stibioclaudetite (SbAsO<sub>3</sub>) in P2<sub>1</sub>/c, As antisite on the Sb site, under the most favorable growth conditions for the defect; r²SCAN+rVV10 with HSE06 band edges; formation energy with Fermi level in mid gap: 0.08 eV